{"formula": "Na₂Mg(SO₃)₂·2H₂O", "sg": "P1̄, #2", "case": "hole carriers", "xc": "HSE06 + spin-orbit coupling", "remark": "The holes are so heavy that they may hop rather than move in bands, which the calculation assumes", "peak τ-scaled power factor σS²/τ at room temperature [×10¹⁰ W/(m K² s)]": 4.1, "peak τ-scaled power factor σS²/τ at 600 K [×10¹⁰ W/(m K² s)]": 3.1, "peak τ-scaled power factor σS²/τ at 900 K [×10¹⁰ W/(m K² s)]": 3.8}